r2SCAN+rVV10 with HSE06 band edges predicts that R-3m BaNiF6(10-10) on P42/nmc HfO2(001) has a valence band offset ΔEv (positive if lower in HfO2) of -2.20 eV and a conduction band offset ΔEc (positive if lower in HfO2) of -4.52 eV.
HISS predicts that the (001) surface plane of FeNb2O6 (space group #12) (11.9 Å thick) has a surface ionization potential (IP) of 6.1 eV.
HSE06 gives an As atom occupying a Se lattice site in AuAlSe2 (space group #72) a (0/-) defect level above the top of the valence band of 0.07 eV and a (0/-) defect level below the bottom of the conduction band of 1.97 eV.
r2SCAN predicts that LaNi4P3 (space group #123) has a P 3p PDOS per atom integrated over occupied states of 3.8 and a barycentre of the filled part of the P 3p band referenced to the Fermi energy of -4.66 eV.
RPBE predicts that PrFe4P12 (space group #204) has an orientation-averaged shear modulus G of 113 GPa, a polycrystalline elastic modulus E of 271 GPa, a Poisson's ratio (polycrystalline average) of 0.195, a single-crystal elastic constant C11 of 306 GPa, a single-crystal elastic constant C12 of 68.9 GPa and a single-crystal elastic constant C13 of 68.9 GPa.
DD-RSH-CAM gives interstitial O in YBS3O12 (space group C2/c) a (-/2-) defect level above the top of the valence band of 6.07 eV and a (-/2-) defect level below the bottom of the conduction band of 4.53 eV.
r2SCAN with HSE06 band edges gives Pd2Si on GaN(10-10) (remark: this method failed its lab check) an n-type SBH of 1.04 eV and a p-type SBH of 2.12 eV.
r2SCAN gives the (110) surface plane of Zr6Ni16Al7 (space group #225) (nonmagnetic calculation) a surface formation energy of 2.1 J/m2.
optB86b-vdW predicts that Ag2Bi4O6(CO3) (space group #42) has a magnetic moment per atom of 0.0 Bohr magnetons per atom.
r2SCAN+rVV10 predicts that BiOBr(001) deposited on cubic GeTe(100) has a work of separation of 0.26 J/m2 and a minimum atom–atom distance between film and substrate of 3.61 Å.
r2SCAN gives Hf2Ni9Cu (space group #123) a calculated Eg of 0.0 eV.
HSE06 gives Au4Ga (space group #121) a N(E) within ~0.2 eV of EF of 0.333 states/eV per atom.